| compound | symmetry | case | functional | remark | result |
|---|---|---|---|---|---|
| magnesium molybdenum nitride (Mg3MoN4) | Pmn21 | Li replacing Mg (Li_Mg), site 2a at 0 0.16 0 | HSE | further charges may be stable | (1-/0) defect level above the top of the valence band 0.69 eV; (1-/0) defect level below the bottom of the conduction band 3.56 eV |
| intermetallic Ca3MgPd4 | P4/mmm | - | r²SCAN | - | ρλ product along the least favorable axis 19.2 ×10⁻¹⁶ Ω m² |
| non-crystalline Hf0.1667Si0.1667O0.6667 | - | Ti replacing Hf (Ti_Hf), mean over sites | HSE | this method missed its lab check; a learned potential made the glass | E_vert(-2→-1) referenced to the valence band maximum 4.35 eV; -2 → -1 charge transition level below the conduction band bottom, atoms fixed in the relaxed structure of charge state -2 1.59 eV |
| intermetallic VMn2 | I4/mmm | - | r²SCAN | - | lattice parameter a 2.824 Å; unit-cell edge length c 8.483 Å; mass density 7.897 g/cm³; average nearest-neighbour interatomic distance 2.440 Å |